Computed values

Bi2In4S9(001)/CuInS2(110) interface by r2SCAN+rVV10 => work of separation 0.817 J/m², shortest distance across 2.27 Å, interface dipole -0.107 eV
TaAs2(10-1)/YNiSb(110) interface by r2SCAN+rVV10 (remark: this method failed a lab check: work of separation) => work of separation 1.42 J/m²